First-principles data

When Ti15VO24 [P1] is calculated with r²SCAN+U, the unit cell volume is 430.8 Å³ and the number of atoms in the cell is 40. When PtAl4 [Ccce] is calculated with PBEsol, the unit cell volume (20 atoms) is 347.9 Å³. When K4W2OCl10 [I4/mmm] is calculated with r²SCAN+rVV10, the unit cell volume is 866.7 Å³ and the number of formula units Z is 2. When HfGe2O6 [C2/c] is calculated with r2SCAN, the unit cell volume is 504.4 Å³ and the number of formula units Z is 4. We ran PBEsol on Be3Zn3Te4Se2 [P1] (remark: doubtful: it relaxed to a cell whose proportions differ from the given one's by over 8%) and found that its unit cell volume (12 atoms) is 276.6 Å³ and its volume per atom is 23.05 Å³. We ran PBE+D3(BJ) on NbMo2ReS8 [P-6m2] and found that its unit cell volume is 210.8 Å³ and its number of atoms in the cell is 12. We ran PET-OMat-S (machine-learned potential) on ferroelectric lithium tantalate and found that its unit cell volume (hexagonal axes, 30 atoms) is 324.8 Å³. When Li4Bi4Se3S [Cm] is calculated with SOGGA, the unit cell volume is 593.0 Å³ and the number of atoms in the cell is 24. We ran r2SCAN on MgIn2ZrN4 [I-42m] and found that its unit cell volume is 238.2 Å³ and its number of formula units Z is 2. When Y3Th2CoC2 [Pmmm] is calculated with r2SCAN, the unit cell volume is 181.7 Å³, the number of formula units Z is 1 and the volume per atom is 22.71 Å³. When Zn3HgW2O8 [P1] is calculated with PET-MAD-S 1.6 (machine-learned potential), the unit cell volume is 197.1 Å³ and the number of formula units Z is 1. When HfZr2CN2 [C2] is calculated with PET-OMat-S (machine-learned potential), the unit cell volume is 295.1 Å³ and the number of atoms in the cell is 24. We ran r²SCAN+D4 on As4O4F12 [P-1] and found that its unit cell volume (20 atoms) is 264.8 Å³. We ran PBE on Si3C2Sn [P3m1] and found that its unit cell volume is 96.26 Å³ and its number of formula units Z is 1. We ran HSE06 on Cs2InAlF6 [Fm-3m] and found that its unit cell volume is 753.2 Å³ and its number of formula units Z is 4. We ran PBEsol on InGaBiI [P63mc] and found that its unit cell volume (Z = 2) is 283.1 Å³. We ran AM05 on NiAl2 [P-62m] and found that its unit cell volume is 118.2 Å³, its number of formula units Z is 3 and its volume per atom is 13.13 Å³. We ran SCAN on CsRbPdH4 [I-4m2] and found that its unit cell volume is 318.7 Å³, its number of formula units Z is 2 and its volume per atom is 22.76 Å³. When Ag2SnBr2F4 [I4/mmm] is calculated with r²SCAN+rVV10, the unit cell volume is 365.0 Å³ and the number of atoms in the cell is 18. When KRbTlI3 [C2/c] is calculated with PET-MAD-S 1.6 (machine-learned potential), the unit cell volume (24 atoms) is 1109 Å³. We ran PBEsol on Zn4In2AsPN8 [Pm] and found that its unit cell volume (Z = 1) is 190.2 Å³. When pyrochlore neodymium zirconate is calculated with revPBE, the unit cell volume is 1268 Å³ and the number of formula units Z is 8. When BaLaCo4As4 [P4/mmm] is calculated with r2SCAN, the unit cell volume (10 atoms) is 186.1 Å³. We ran PET-OMAD-S (machine-learned potential) on HfNb2CN2 [I4mm] and found that its unit cell volume (12 atoms) is 132.6 Å³.